monoclinic Al2B3N4P (Cm) by PET-OMAD-S (machine-learned potential) => cell volume V 174.1 Å³, number of atoms in the cell 20, volume per atom 8.707 Å³